First-principles data

Compound	Space group	Method	Result
TiTa$_2$Nb$_2$Ni$_{14}$Te	P$\bar{4}$m2, #115	r²SCAN	volume of the unit cell (40 atoms) 528.0 Å³
HfMoP	P-62m	BEEF-vdW	volume of the unit cell 141.6 Å³; number of formula units Z 3; volume per atom 15.73 Å³
magnesium indium sulfide MgIn$_2$S$_4$	Fd$\bar{3}$m, #227	WC	volume of the unit cell (Z = 8) 1273 Å³; volume per atom 22.73 Å³
Sb4Te	P-3m1	r²SCAN+D4	volume of the unit cell (Z = 8) 1252 Å³
ordered Cd$_{0.5}$Hg$_{0.5}$S	I$\bar{4}$2d, #122	r²SCAN	volume of the unit cell 411.3 Å³; number of atoms in the cell 16
zirconium beryllium silicide Zr$_2$BeSi	P2$_1$/m, #11	r²SCAN	volume of the unit cell 136.4 Å³; number of formula units Z 2
Pb$_2$CdSeTe$_2$	C2/m, #12	HSE06	volume of the unit cell (Z = 4) 747.2 Å³
francium gallium bismuth oxide Fr$_2$Ga$_2$Bi$_2$O	C2/m, #12	PBEsol	volume of the unit cell 449.3 Å³; number of formula units Z 2
RuAl2	I4/mmm	SCAN	volume of the unit cell 81.30 Å³; number of atoms in the cell 6
BaIr$_2$Sn$_2$ intermetallic	P4/nmm, #129	PBE	volume of the unit cell (10 atoms) 237.4 Å³; volume per atom 23.74 Å³
sodium cerium sulfide NaCeS$_2$	R$\bar{3}$m, #166	HSE06	volume of the unit cell (hexagonal axes) 300.1 Å³; number of atoms in the cell 12
TaRhSn intermetallic	F$\bar{4}$3m, #216	PET-OMat-S (machine-learned potential)	volume of the unit cell (Z = 4) 237.3 Å³; volume per atom 19.78 Å³
ruthenium nickel germanide RuNi$_2$Ge	Fm$\bar{3}$m, #225	RPBE	volume of the unit cell 206.1 Å³; number of formula units Z 4; volume per atom 12.88 Å³
TaNbC2	R-3m	PBEsol	volume of the unit cell (hexagonal axes, 12 atoms) 131.8 Å³
scheelite-type PbMoO$_4$	-	r²SCAN	volume of the unit cell (Z = 4) 359.0 Å³
EuZn11	I41/amd	r²SCAN	volume of the unit cell 748.8 Å³; number of formula units Z 4; volume per atom 15.60 Å³
YCoIn$_5$ intermetallic	P4/mmm, #123	TM	volume of the unit cell 150.0 Å³; number of atoms in the cell 7
Au$_2$CdSiSe$_4$	I$\bar{4}$2m, #121	SevenNet-0 (machine-learned potential)	volume of the unit cell 420.7 Å³; number of formula units Z 2; volume per atom 26.30 Å³
Ta4Pt	Fmmm	HSE06	volume of the unit cell (20 atoms) 348.6 Å³
In2Ga2BAs5	I-4m2	PBEsol	volume of the unit cell (20 atoms) 453.4 Å³
CuAuI2	Ibam	r²SCAN+rVV10	volume of the unit cell 486.4 Å³; number of formula units Z 4; volume per atom 30.40 Å³
titanium cobalt silicide TiCoSi	P$\bar{6}$2m, #189	SG4	volume of the unit cell (9 atoms) 113.2 Å³
BP	P6$_3$/mmc, #194	r²SCAN+rVV10	volume of the unit cell (Z = 2) 64.90 Å³
LiNbO3	C2/c	PBEsol	volume of the unit cell (40 atoms) 477.6 Å³
rubidium sodium copper hydride RbNaCu$_2$H$_4$	F$\bar{4}$3m, #216	PBEsol	volume of the unit cell 424.9 Å³; number of formula units Z 4
sodium copper iron oxide Na$_2$CuFe$_2$O$_6$	P1, #1	r²SCAN	volume of the unit cell 120.9 Å³; number of formula units Z 1
barium silver silicide BaAgSi$_6$	P4/mmm, #123	PET-OMat-S (machine-learned potential)	volume of the unit cell 159.0 Å³; number of atoms in the cell 8
lanthanum copper arsenide LaCuAs	P6$_3$/mmc, #194	HSE06	volume of the unit cell 129.1 Å³; number of formula units Z 2
GeSi7	Cm	PBEsol	volume of the unit cell 325.7 Å³; number of formula units Z 2; volume per atom 20.36 Å³
cesium lead gadolinium sulfide CsPb$_{14}$GdS$_{16}$	P4/mmm, #123	r²SCAN+rVV10	volume of the unit cell (32 atoms) 855.7 Å³; volume per atom 26.74 Å³
strontium rhodium plutonium oxide SrRhPuO$_6$	P$\bar{3}$1c, #163	r²SCAN+U	volume of the unit cell (18 atoms) 263.9 Å³
dysprosium indium telluride Dy$_2$InTe	P4/mmm, #123	r²SCAN	volume of the unit cell 108.5 Å³; number of atoms in the cell 4; volume per atom 27.13 Å³